Computed values

Formula & Symmetry & System & Theory & Remark & Result & lab value \\
\hline
HgZnGe$_{2}$As$_{4}$ & I$\bar{4}$, tetragonal & element: Hg & r2SCAN+rVV10, harmonic & - & r2SCAN first phonon gap ω$_{top}$/ω$_{bottom}$ (no gap = 1) 1.05; zero-point energy (ZPE) calculated with r2SCAN 30.3 meV atom⁻¹; vibrational entropy S$_{vib}$ at 298 K (r2SCAN) 290.4 J/(mol K); Hg phonon band center from r2SCAN 69 cm-1; Hg-sublattice mean force constant at the r2SCAN level 90 N/m; square root of the one-axis MSD of mercury atoms at 0 K calculated with the r²SCAN functional 0.0419 angstrom & - \\
AuSn$_{4}$ in which cobalt replaces 2 of 4 gold atoms & - & - & r2SCAN meta-GGA & - & relative volume change upon formation from the pure elements -4.66 %; formation energy -0.0522 eV/atom; E(compound) − E(competing phases) 0.0016 eV/atom & - \\
co-substituted Au$_{2}$Pb (Pt on 2/16 Au sites, Zn on 4/8 Pb sites) & - & - & r2SCAN meta-GGA & it fails the test of stability & relative volume change upon formation from the pure elements 2.23 %; formation energy -0.0757 eV/atom; E(compound) − E(competing phases) 0.1108 eV/atom & - \\
AuSnGeTe3 & P21/m & - & r2SCAN+rVV10 & - & distance to the convex hull 58 meV atom⁻¹; E$_{coh}$ 3.23 eV atom⁻¹; Fermi-level density of states 0.34 per eV per atom; unrenormalized Sommerfeld coefficient γ$_{0}$ 4.80 mJ/(mol K²); crystallographic density D$_{x}$ 7.71 g/cm³; E$_{form}$ (SOC) -0.083 eV atom⁻¹ & - \\
Nb5W & Cmmm & - & r2SCAN meta-GGA & - & distance to the convex hull 13 meV atom⁻¹; E$_{coh}$ 6.69 eV atom⁻¹; Fermi-level density of states 1.16 per eV per atom; unrenormalized Sommerfeld coefficient γ$_{0}$ 16.44 mJ/(mol K²); crystallographic density D$_{x}$ 10.22 g/cm³; E$_{form}$ (SOC) -0.001 eV atom⁻¹ & - \\
Co2NiIr3 & Cmmm & - & r2SCAN meta-GGA & - & distance to the convex hull 74 meV atom⁻¹; E$_{coh}$ 5.85 eV atom⁻¹; Fermi-level density of states 0.91 per eV per atom; unrenormalized Sommerfeld coefficient γ$_{0}$ 12.78 mJ/(mol K²); crystallographic density D$_{x}$ 16.57 g/cm³; E$_{form}$ (SOC) 0.050 eV atom⁻¹ & - \\
As$_{27}$Ge$_{21}$Si$_{18}$Se$_{34}$ glass & - & - & r2SCAN+rVV10 & a learned potential made the glass & phonon entropy S$_{ph}$ (T = 300 K) 4.23 k_B per atom; zero-point energy per atom 34.2 meV atom⁻¹ & - \\
WMoBeB & Amm2, orthorhombic & - & r2SCAN meta-GGA & - & distance to the convex hull 0.0 meV atom⁻¹; E$_{coh}$ 6.32 eV atom⁻¹; Fermi-level density of states 0.39 per eV per atom; unrenormalized Sommerfeld coefficient γ$_{0}$ 3.68 mJ/(mol K²); crystallographic density D$_{x}$ 11.52 g/cm³; E$_{form}$ (SOC) -0.409 eV atom⁻¹ & - \\
Nb3SbS6 & P63/mcm & element: Sb & PET-MAD, harmonic, at constant volume, on a structure that the potential relaxed and DFT didn't & - & constant-volume heat capacity C$_{V}$ at 298 K (MLIP, harmonic approximation) 221 J/(mol K) & - \\
MgFeZn & Imma, orthorhombic & - & r2SCAN meta-GGA & - & distance to the convex hull 94 meV atom⁻¹; E$_{coh}$ 2.60 eV atom⁻¹; Fermi-level density of states 0.47 per eV per atom; unrenormalized Sommerfeld coefficient γ$_{0}$ 3.30 mJ/(mol K²); crystallographic density D$_{x}$ 5.24 g/cm³ & - \\
gamma-selenium dioxide (SeO2) & - & - & r2SCAN+rVV10, harmonic & - & highest phonon frequency calculated with r2SCAN 958 cm-1; vibrational entropy S$_{vib}$ at 298 K (r2SCAN) 68.7 J/(mol K); wavenumber of the largest imaginary mode at the r²SCAN level (written as negative, 0 if absent) 0 cm-1; harmonic volumetric heat capacity at 298 K (dispersion-corrected r2SCAN) 2.251 MJ/(m³·K) & SeO2 (P42/mbc): standard entropy = 67 J/(mol K) (298 K) \\
WRu$_{2}$Ir & Amm2, orthorhombic & - & r2SCAN meta-GGA & - & distance to the convex hull 15 meV atom⁻¹; E$_{coh}$ 7.15 eV atom⁻¹; Fermi-level density of states 0.63 per eV per atom; unrenormalized Sommerfeld coefficient γ$_{0}$ 5.96 mJ/(mol K²); crystallographic density D$_{x}$ 16.96 g/cm³; E$_{form}$ (SOC) -0.222 eV atom⁻¹ & - \\